First-principles data

GeSi<sub>2</sub>As<sub>3</sub> [C2/m, #12] | r2SCAN+rVV10 | hole mass (along a) 0.29 m_e | hole mass (along b) 0.83 m_e | hole mass (normal to the ab plane) 6.3 m_e
Sn<sub>2</sub>SeTe [Pmn2<sub>1</sub>, #31] | rev-vdW-DF2 (remark: doubtful: the gap is so narrow that the bands may be inverted) | mean electron effective mass 0.19 m_e
BaBiBS<sub>4</sub> [C2/m, #12], nitrogen at the sulfur position, site 8j at 0.14 0.25 0.57 | HSE06 | transition level above valence band (+1/-1) 0.91 eV | transition level below conduction band (+1/-1) 1.87 eV
Hf<sub>4</sub>CO [P2/m, #10] | MACE-MPA-0 (machine-learned potential) | lowest optical phonon at the zone centre (negative if imaginary) 74.07 cm⁻¹
Cr<sub>2</sub>VTe<sub>4</sub> [C2/m, #12] | r2SCAN | theoretical band gap 0.00 eV
TlPt<sub>2</sub>Se<sub>3</sub> [P-3m1, #164], bromine at the selenium position | r2SCAN with HSE06 band edges (remark: further charges may be stable) | unpaired electrons (charge +1) 0.00 | unpaired electrons (charge 0) 1
Fr<sub>3</sub>NaMn<sub>2</sub>Cl<sub>8</sub> [P-3m1, #164] | HSE06 | theoretical band gap 5.29 eV
Na<sub>2</sub>UO<sub>4</sub> [C2/m, #12] | r2SCAN+rVV10 | shear modulus 21.4 GPa | Young's modulus 58.5 GPa
Ga<sub>2</sub>PSb [P1, #1], neutral gallium self-interstitial, 24-atom cell, from the pure elements | HSE06 (remark: doubtful: it includes the strain energy of another functional's geometry) | formation energy 2.73 eV
NaPrTe2 [Fd-3m] | r2SCAN+rVV10 | electron density of states mass 0.65 m_e | effective density of conduction states at 300 K 1.3e+19 per cm³ | distance to the next conduction band 0.00 eV | hole mass 0.79 m_e | hole density of states mass 1.8 m_e | effective density of valence states at 300 K 6.1e+19 per cm³
LiAlH<sub>2</sub> [Cmcm, #63] | WC | formation energy -0.11 eV/atom
PbAs<sub>2</sub>O<sub>4</sub> [P2<sub>1</sub>/c, #14] | r2SCAN shifted to the HSE06 gap | onset of direct absorption at 1 per μm 4.32 eV | theoretical onset above band gap 0.35 eV | onset of direct absorption at 10 per μm 4.78 eV | direct absorption at 589 nm 0.00 per μm | efficiency of an ideal solar cell 0.5 μm thick by direct absorption 0.0 %
La<sub>2</sub>Mn<sub>2</sub>Si<sub>2</sub>C [C2/m, #12] | r2SCAN | volume 19.0 Å³/atom
C2/c Nb2O5(001) on F-43m AlAs(110) | r2SCAN+rVV10 | work of separation 1.16 J/m² | shortest distance across 1.75 Å | interface dipole 0.26 eV
BeZnSn<sub>2</sub>As<sub>4</sub> [I-4, #82], missing zinc atom, in the growth that favours it most | r2SCAN with HSE06 band edges (remark: further charges may be stable) | formation energy with Fermi level in mid gap 1.36 eV
LaAgAl [C2/m, #12] | r2SCAN | nearest neighbours (Al–Al) 2.61 Å | nearest neighbours (Ag–Al) 2.71 Å | nearest neighbours (La–Ag) 3.20 Å